crystal & space group & theory & remark & result \\
\hline
Fe8 Mn1 Ni3 & Pmmm & WC & another spin order may be lower & net magnetic moment 25.81 μB/formula unit \\
Bi3 Se4 & R-3m & r2SCAN+rVV10 & - & total spin moment 0.00 μB/formula unit \\